First-principles data

* NiIn<sub>4</sub>Ag (space group P4/mmm): PBEsol conventional cell volume (Z = 1) 120.5 Å³
* Fe<sub>4</sub>CoAl (space group P4/mmm): r2SCAN unit-cell volume 71.28 Å³, number of formula units Z 1
* NaCl-type HgS: LDA unit-cell volume 158.8 Å³, number of formula units Z 4, volume per atom 19.86 Å³
* WCoB (space group Pnma): r2SCAN unit cell volume 121.0 Å³, number of atoms in the cell 12